Calculated properties

When tetragonal Al1 Ba1 Mg1 Sn2 (I-4m2) is calculated with PET-MAD-S 1.6 (machine-learned potential), the volume of the conventional unit cell (Z = 2) is 283.3 Å³.

We ran TM on tetragonal Al1 Nb2 V3 (P4/mmm) and found that its unit-cell volume is 91.21 Å³, its number of atoms in the cell is 6 and its volume per atom is 15.20 Å³.

When orthorhombic P1 S1 Sc1 (Pnma) is calculated with r2SCAN meta-GGA, the unit cell volume is 201.8 Å³ and the number of formula units Z is 4.

When trigonal Hf1 Mo2 V8 W1 (P3m1) is calculated with DFT (PBEsol), the cell volume V is 171.5 Å³ and the number of atoms in the cell is 12.

We ran DFT (PBEsol) on orthorhombic Ge1 Nb1 Sc1 Si1 (Pmc21) and found that its unit cell volume (Z = 2) is 132.4 Å³ and its volume per atom is 16.54 Å³.

We ran DFT (PBEsol) on Ge3N2O3 (Cmcm) and found that its volume of the conventional unit cell (32 atoms) is 343.5 Å³ and its volume per atom is 10.73 Å³.

When orthorhombic Al1 As6 Ga2 In3 (C222) is calculated with PET-OMAD-S (machine-learned potential), the conventional cell volume is 610.2 Å³, the number of formula units Z is 2 and the volume per atom is 25.42 Å³.

When orthorhombic Co1 Ni1 Si2 (Pmc21) is calculated with DFT (PBEsol), the cell volume V (Z = 2) is 92.69 Å³.

We ran r2SCAN+rVV10 on monoclinic ordered MoSe1.75S0.25 (Cm) and found that its unit cell volume is 502.5 Å³ and its number of atoms in the cell is 24.

We ran optB88-vdW on cubic TaC and found that its unit-cell volume is 90.14 Å³ and its number of formula units Z is 4.

When tetragonal Al2 Pt1 (P4/mmm) is calculated with DFT (PBEsol), the cell volume is 52.17 Å³ and the number of atoms in the cell is 3.

When rhombohedral ordered PbCdS0.5Se1.5 (R3m) is calculated with SevenNet-l3i5 (machine-learned potential), the cell volume V (hexagonal axes, 24 atoms) is 622.9 Å³.

When HgCdTe2 (Ima2) is calculated with rev-vdW-DF2, the unit cell volume is 1169 Å³ and the number of formula units Z is 8.

When tetragonal Cu1 Hf3 Ru2 (P4/mmm) is calculated with HSE06 hybrid DFT, the unit-cell volume is 101.8 Å³ and the number of formula units Z is 1.

We ran DFT (PBE) on tetragonal In1 N2 Sc1 (P4/mmm) and found that its unit cell volume is 49.04 Å³, its number of formula units Z is 1 and its volume per atom is 12.26 Å³.

When Pd2AuSn2 (C2/m) is calculated with HSE06 hybrid DFT, the unit cell volume (Z = 2) is 197.1 Å³.

We ran r2SCAN meta-GGA on Rb2SrCaAs2 (P-4m2) and found that its cell volume is 224.6 Å³, its number of atoms in the cell is 6 and its volume per atom is 37.43 Å³.

When orthorhombic Al1 Ge1 O5 Y1 (Pbam) is calculated with r2SCAN meta-GGA, the cell volume V (32 atoms) is 338.6 Å³.

When 3R-AgRhO2 is calculated with r2SCAN meta-GGA, the volume of the conventional unit cell (hexagonal axes, Z = 3) is 153.0 Å³ and the volume per atom is 12.75 Å³.

When Nb2W7 (P-3m1) is calculated with PET-OMat-S (machine-learned potential), the cell volume V is 149.1 Å³, the number of atoms in the cell is 9 and the volume per atom is 16.56 Å³.

When orthorhombic Ag3 Cu3 Sn2 (Pmm2) is calculated with DFT (PBEsol), the unit cell volume is 129.1 Å³ and the number of atoms in the cell is 8.

When L12 LuGa3 is calculated with DFT-LDA, the unit cell volume is 68.38 Å³ and the number of formula units Z is 1.

When tetragonal Fe1 O1 (P42/mmc) is calculated with DFT (PBEsol) (remark: not the ground state), the cell volume V is 38.91 Å³, the number of formula units Z is 2 and the volume per atom is 9.727 Å³.

We ran B3LYP on tetragonal B2 C1 Ni2 Tm1 (I4/mmm) and found that its cell volume V (12 atoms) is 129.0 Å³.